First-principles data

Q: What does r2SCAN meta-GGA give for YPd (Cmcm)?
A: The cell volume is 178.4 Å³, the number of atoms in the cell is 8 and the volume per atom is 22.30 Å³.